Compound & Symmetry & Theory & VB effective density of states at 300 K [per cm³] & Separation of the two highest valence bands in the VBM spin channel [eV] \\
\hline
CsF$_6$SrTi & No. 74 & r²SCAN+U & 1.3e+21 & 0.00 \\